{"compound": "Nb2ZrC2", "space_group": "C2/c, monoclinic", "method": "DFT-r2SCAN", "volume [Å³ per atom]": 13.9}
{"compound": "PbNaFrF6", "space_group": "P312, trigonal", "method": "DFT-r2SCAN", "calculated smallest direct gap [eV]": 4.42, "calculated band gap in the presence of spin-orbit coupling [eV]": 4.09, "calculated lowest direct bandgap including spin-orbit interaction [eV]": 4.16}